Computed values

Calculations on C3HfTa2 [P-3m1] with r2SCAN yield a unit cell volume (6 atoms) of 69.12 Å³.
Calculations on CoSn2Y3 [Pnma] with r2SCAN yield a unit cell volume (24 atoms) of 612.5 Å³ and a volume per atom of 25.52 Å³.
With r²SCAN+U, we obtain for MnO6SbV [P2_1/c] a unit cell volume (36 atoms) of 399.2 Å³.
Calculations on BeI4NaTl [P2_1/m] with r²SCAN+rVV10 yield a unit cell volume (Z = 2) of 489.7 Å³.
With PET-OMAD-S (machine-learned potential), we obtain for CuAu-ordered Ga2PAs [P-4m2] a unit cell volume of 85.48 Å³ and a number of formula units Z of 1.
With WC, we obtain for BeCd3SSe3 [P3m1] a unit cell volume (Z = 1) of 195.8 Å³.
With PBEsol, we obtain for AuIn2IrMg4 [P-6m2] a unit cell volume of 158.4 Å³, a number of formula units Z of 1 and a volume per atom of 19.80 Å³.
With r²SCAN+rVV10, we obtain for IrSSb [Pca2_1] a unit cell volume of 221.9 Å³, a number of atoms in the cell of 12 and a volume per atom of 18.49 Å³.
Calculations on Rb2NaAgTiSe4 [C222] with PBEsol yield a unit cell volume of 547.7 Å³ and a number of atoms in the cell of 18.
Calculations on BiFe2LaO6 [R32] with PET-OMat-S (machine-learned potential) yield a unit cell volume (hexagonal axes) of 372.8 Å³, a number of formula units Z of 3 and a volume per atom of 12.43 Å³.
Calculations on HgS3Zn2 [P6_3mc] with PET-OMat-S+D3(BJ) (machine-learned potential) yield a unit cell volume of 257.5 Å³, a number of atoms in the cell of 12 and a volume per atom of 21.46 Å³.
With r2SCAN, we obtain for GeTaV [Imma] a unit cell volume (Z = 4) of 179.9 Å³.
Calculations on 2H-BaMnO3 [P6_3/mmc] with PBEsol (remark: not the ground state) yield a unit cell volume of 135.1 Å³ and a number of formula units Z of 2.
With LDA, we obtain for GeSb2Te4 [I-4m2] a unit cell volume (14 atoms) of 422.7 Å³.
With SevenNet-l3i5 (machine-learned potential), we obtain for ZrTiZn [P4/mmm] a unit cell volume of 110.8 Å³ and a number of formula units Z of 2.
With r²SCAN+D3(BJ), we obtain for Hf2Nb7 [C2/m] a unit cell volume (Z = 2) of 333.5 Å³.
With r2SCAN, we obtain for NbO6Ti2 [I4_1/amd] a unit cell volume of 432.4 Å³ and a number of formula units Z of 4.
With r²SCAN+rVV10, we obtain for AlSiTe [R-3m] a unit cell volume (hexagonal axes) of 488.2 Å³ and a number of formula units Z of 6.
With r2SCAN, we obtain for Ni5Th [P6/mmm] a unit cell volume (Z = 1) of 82.32 Å³ and a volume per atom of 13.72 Å³.
Calculations on Ga5N2P3 [Imm2] with r2SCAN yield a unit cell volume of 325.4 Å³ and a number of atoms in the cell of 20.
Calculations on AgN2SiTi4 [P-6m2] with r²SCAN+SOC yield a unit cell volume (Z = 1) of 103.0 Å³ and a volume per atom of 12.88 Å³.
Calculations on BeP2Sn [Pna2_1] with r²SCAN+rVV10 yield a unit cell volume (16 atoms) of 314.9 Å³.
With LDA, we obtain for HfZr2O6 [P-3m1] a unit cell volume (9 atoms) of 94.73 Å³.
Calculations on Se2Ta [P6_3/mmc] with optB88-vdW yield a unit cell volume (6 atoms) of 138.1 Å³ and a volume per atom of 23.02 Å³.
With vdW-DF-cx, we obtain for Lu2BrClI4 [Pm] a unit cell volume of 275.3 Å³ and a number of formula units Z of 1.
Calculations on GeNb2SiTa2 [P4mm] with HSEsol yield a unit cell volume (6 atoms) of 97.66 Å³ and a volume per atom of 16.28 Å³.
Calculations on CsSn [P42/nmc] with r2SCAN yield a unit cell volume of 739.5 Å³ and a number of formula units Z of 8.
With r2SCAN, we obtain for SrCu2GeSb2 [P-3m1] a unit cell volume of 136.2 Å³, a number of formula units Z of 1 and a volume per atom of 22.69 Å³.
Calculations on PtNi3Ge2Si2 [Amm2] with MACE-MPA-0 (machine-learned potential) yield a unit cell volume (Z = 2) of 211.9 Å³.
With PBEsol, we obtain for AsNiY [Cmcm] a unit cell volume of 212.0 Å³ and a number of formula units Z of 4.
With LDA, we obtain for chalcopyrite As2CdSn [I-42d] a unit cell volume of 434.4 Å³ and a number of atoms in the cell of 16.
With r2SCAN, we obtain for BaCd2Sn2 [I4/mmm] a unit cell volume of 296.9 Å³ and a number of formula units Z of 2.